First-principles data

In7PAs5Sb [R3m, #160] by GFN1-xTB (tight binding) => unit-cell volume (hexagonal axes, 42 atoms) 1206 Å³, volume per atom 28.71 Å³
Nb3Rh2Pt [P4/mmm] by HSE12s => unit-cell volume (6 atoms) 93.08 Å³, volume per atom 15.51 Å³